First-principles data

Formula & Symmetry & System & Functional & Remark & Result \\
\hline
Ba3Y2O6 & I4/mmm & O vacancy, site 8g at 0 0.5 0.08 & r2SCAN with HSE06 band edges & further charges may be stable & unpaired electron count at charge +2 0.00; unpaired electron count at charge +1 1; unpaired electron count at charge 0 0.00 \\
AgZn$_3$GaS$_5$ & #1 & Mg-for-Ga substitution, site 1a at 0.01 0.19 0.6 & r2SCAN with HSE06 band edges & further charges may be stable & unpaired electron count at charge 0 1; unpaired electron count at charge -1 0.00 \\
Mg$_2$Si$_2$As$_3$P & #5 & O-for-P substitution & r2SCAN with HSE06 band edges & - & unpaired electron count at charge +1 0.00; unpaired electron count at charge 0 1; unpaired electron count at charge -1 0.00 \\
Rb$_2$ZnH$_4$ & #62 & Li at an interstitial site & r2SCAN with HSE06 band edges & - & unpaired electron count at charge +1 0.00; unpaired electron count at charge 0 1 \\
Cs$_2$UO$_2$(P$_2$O$_7$) & #59 & Cs self-interstitial & r2SCAN with HSE06 band edges & further charges may be stable & unpaired electron count at charge +1 0.00; unpaired electron count at charge 0 1 \\
alpha-alumina & - & C-for-Al substitution & r2SCAN with HSE06 band edges & - & unpaired electron count at charge +1 0.00; unpaired electron count at charge 0 1; unpaired electron count at charge -1 0.00; unpaired electron count at charge -2 1; unpaired electron count at charge -3 0.00 \\
Ca$_2$MgO$_3$ & #164 & Li-for-Ca substitution & r2SCAN with HSE06 band edges & further charges may be stable & unpaired electron count at charge 0 1; unpaired electron count at charge -1 0.00 \\
Ga$_3$AlP$_4$ & #121 & P self-interstitial & r2SCAN with HSE06 band edges & - & unpaired electron count at charge +1 0.00; unpaired electron count at charge 0 1; unpaired electron count at charge -1 0.00 \\
platinum disulfide & #166 & N-for-S substitution & r2SCAN+rVV10 with HSE06 band edges & - & unpaired electron count at charge 0 1; unpaired electron count at charge -1 0.00 \\
potassium hexahydroxoplumbate(IV) & #148 & K self-interstitial & r2SCAN with HSE06 band edges & - & unpaired electron count at charge +1 0.00; unpaired electron count at charge 0 1 \\
defect spinel Zn$_2$Ti$_3$O$_8$ & - & vacancy on the Ti sublattice & r2SCAN with HSE06 band edges & - & unpaired electron count at charge +4 2; unpaired electron count at charge +3 1; unpaired electron count at charge +1 1; unpaired electron count at charge 0 0.00; unpaired electron count at charge -1 1; unpaired electron count at charge -4 0.00 \\
tristrontium tungstate & #148 & vanadium-for-W substitution, site 3a at 0 0 0 & r2SCAN with HSE06 band edges & further charges may be stable & unpaired electron count at charge +1 0.00; unpaired electron count at charge -1 0.00; unpaired electron count at charge -2 1 \\